Simulation summary

We ran r2SCAN+D3(BJ) on AsFO (#33) and found that its lowest ω_opt(Γ) (< 0 if imaginary) is 52.30 cm^-1. We ran r2SCAN on a neutral V_Ag center (next to 9 Ag and 3 Cu) in Ag2Al3Cu2 (#160) (28-atom cell) and found that its average outward movement of the atoms coordinating the defect site is -0.021 Å and its maximum host-atom displacement Δr_max is 0.057 Å. When La2Pd12Si7 (#147) is calculated with r2SCAN, the average Bader volume per La atom is 20.0 Å^3, the average Bader volume per Pd atom is 17.5 Å^3 and the average Bader volume per Si atom is 12.8 Å^3. When Ba4InIrO8 (Cmmm) is calculated with r2SCAN, the elastic stiffness C44 is 36.0 GPa, the elastic stiffness C55 is 67.0 GPa and the elastic stiffness C66 is 39.5 GPa. When Ca2Ni (#140) is calculated with PBEsol, the single-crystal elastic constant C33 is 55.27 GPa, the single-crystal elastic constant C44 is 13.82 GPa, the directionally averaged bare plasma frequency is 3.208 eV, the unscreened plasma energy in the basal plane is 2.949 eV, the free-carrier plasma energy in the c direction is 3.671 eV and the ρ_0λ averaged over transport directions is 20.34 10⁻¹⁶ Ω m². We ran TPSS on AgAlMg2Se4 (#121) (+2.4% biaxial strain in the (001) plane, other dimensions held) and found that its strain energy is 9.410 meV atom⁻¹ and its average of the two in-plane principal stresses (tension taken as positive) is 2.321 GPa. We ran r2SCAN on Tm3Ni7B2 (P63/mmc) and found that its reflectance at a wavelength of 450 nm is 53 %, its reflectance at a wavelength of 550 nm is 56 %, its reflectance at a wavelength of 633 nm is 60 % and its reflectance at a wavelength of 650 nm is 60 %. When electron carriers in Ag2BaF8Ti (#10) is calculated with r2SCAN + spin-orbit coupling (remark: The electrons are so heavy that they may hop rather than move in bands, which the calculation assumes), the thermoelectric power at 900 K and a carrier density of 1e+18 cm⁻³ is -834 μV/K, the thermoelectric power at 900 K and a carrier density of 1e+19 cm⁻³ is -636 μV/K, the thermoelectric power at 900 K and a carrier density of 1e+20 cm⁻³ is -438 μV/K and the thermoelectric power at 900 K and a carrier density of 1e+21 cm⁻³ is -240 μV/K. We ran r2SCAN on Ag4AlMg3 (#166) and found that its imaginary part of the dielectric constant due to interband transitions at 0.5 eV is 25, its imaginary part of the dielectric constant due to interband transitions at 0.75 eV is 13, its imaginary part of the dielectric constant due to interband transitions at 1 eV is 11, its imaginary part of the dielectric constant due to interband transitions at 1.25 eV is 7.8, its imaginary part of the dielectric constant due to interband transitions at 1.5 eV is 8.5 and its imaginary part of the dielectric constant due to interband transitions at 2 eV is 22. We ran r2SCAN+rVV10 on BrClHLa (#160) and found that its ΔE_hull is 0.0 meV atom⁻¹, its atomisation energy per atom is 4.34 eV per atom and its density ρ is 4.42 g cm⁻³. We ran r2SCAN+rVV10 on amorphous In2O3-GeO2-SnO2 (36.4 mol% GeO2 and 23.8 mol% SnO2, balance In2O3) (remark: a learned potential made the glass) and found that its density ρ is 6.239 g cm⁻³, its modulus of elasticity is 107 GPa, its mean cationic coordination number ⟨CN⟩ is 5.44, its bond length averaged over all bonds is 2.069 Å and its formation energy per atom (E_form) is -1.78 eV per atom. We ran PBEsol on orthorhombic BaSi2 (Pnma) (+1.6% biaxial strain in the (010) plane, other dimensions held) and found that its lowest ω_opt(Γ) (< 0 if imaginary) is 53.12 cm^-1. When C12H12Cl2N4O4Pd (#9) is calculated with r2SCAN+rVV10, the effective mass of electrons is 3.40 m₀. When Ir2LaSi (#63) is calculated with r2SCAN, the σ_abs/V for a small spherical nanoparticle in water at λ = 400–700 nm is 12 μm²/μm³ and the σ_abs/V for a small spherical nanoparticle in water at λ = 700–1350 nm is 3.7 μm²/μm³. When a (110) slab of BiNd2 (#139) is calculated with r2SCAN+rVV10, the WF is 3.26 eV. When rhombohedral barium titanate (11-20)/InGaN2 (100) [wurtzite (11-20)] is calculated with r2SCAN+rVV10, the work of separation W_sep is 1.41 J/m^2 and the shortest film–substrate distance is 1.89 Å.